Computed values

formula & symmetry & theory & ν_d & variation of the optical absorption onset with polarisation [eV] & high-frequency dielectric constant ε_∞ in the independent-particle approximation & photovoltaic efficiency limit for an absorber thickness of 500 nm [%] & abs. coeff. (589 nm) [per μm] \\
\hline
BiCaO6SrY & P21, no. 4 & r²SCAN with independent particles and HSE06's gap & 24.5 & 0.03 & 3.92 & 0.0 & 0.00 \\